{"compound": "rhombohedral LaNiO3", "method": "HSEsol", "magnetic moment [μB/formula unit]": 1.0}
{"compound": "LaRhZn", "space_group": "Pnma", "method": "r2SCAN+rVV10", "magnetic moment [μB/formula unit]": 0.00}
{"compound": "monoclinic Zn2Mn3O8", "space_group": "C2/m, no. 12", "method": "DFT-r2SCAN", "net magnetic moment [μB/formula unit]": 9.00}
{"compound": "monoclinic scandium(III) iodide", "space_group": "P2_1/c, no. 14", "method": "r2SCAN+rVV10", "total magnetic moment per formula unit [μB]": 0.00}
{"compound": "orthorhombic Ni3Au3Pd2", "space_group": "C222, no. 21", "method": "DFT-HSE06", "remark": "another spin order may be lower", "total magnetization per formula unit [μB]": 3.07}
{"compound": "orthorhombic CeRu2B2", "space_group": "Fddd, no. 70", "method": "DFT-r2SCAN", "magnetic moment [μB/formula unit]": 0.56}
{"compound": "rhombohedral LuY2Fe3Al3", "space_group": "R-3m, no. 166", "method": "DFT-r2SCAN", "net magnetic moment [μB per formula unit]": 0.00}
{"compound": "tetragonal MnFe3", "space_group": "P4/mmm, no. 123", "method": "rSCAN", "remark": "other calculations of this phase find no net moment", "net magnetisation [μB per formula unit]": 10.85}